Simulation summary

[DFT (LDA)] VLi₆Br₂Cl₆ (space group Fm3̄m, No. 225): unit cell volume (60 atoms) = 1045 Å³
[DFT (r2SCAN)] Y-Zn-Al compound Y₃Zn₂Al (space group P4/mmm, No. 123): unit cell volume = 137.4 Å³, number of atoms in the cell = 6
[DFT (PBE)] Mg2TiB6 (space group P6/mmm): unit cell volume = 82.53 Å³, number of atoms in the cell = 9
[DFT (r2SCAN)] Dy-Co-In compound DyCo₂In (space group Pmma, No. 51): unit cell volume (Z = 2) = 143.9 Å³
[DFT (r2SCAN)] tantalum dioxide (TaO₂) (space group P2₁/c, No. 14): unit cell volume (Z = 4) = 139.9 Å³
[hybrid DFT (HSE06)] rubidium indium sulfide RbIn₅S₈ (space group C2/m, No. 12): unit cell volume = 679.0 Å³, number of formula units Z = 2
[DFT (PBEsol)] Ag-Cu-Au-Sn compound AgCuAuSn (space group F4̄3m, No. 216): unit cell volume (16 atoms) = 272.3 Å³
[r2SCAN+U] NaCoC₂O₆ (space group R3̄, No. 148): unit cell volume (hexagonal axes) = 290.7 Å³, number of formula units Z = 3
[DFT (PBEsol)] calcium copper oxide Ca₃Cu₂O₅ (space group Immm, No. 71): unit cell volume = 239.5 Å³, number of formula units Z = 2
[DFT (r2SCAN)] Al₂InPAs₂ (space group I4̄m2, No. 119): unit cell volume (12 atoms) = 284.4 Å³
[DFT (PBEsol)] Hf₅SiN₈ (space group R3̄m, No. 166): unit cell volume (hexagonal axes) = 512.5 Å³, number of formula units Z = 3
[PET-OMAD-S+D3(BJ) (machine-learned potential)] C₈H₆O₄ (space group P1̄, No. 2): unit cell volume = 330.7 Å³, number of formula units Z = 2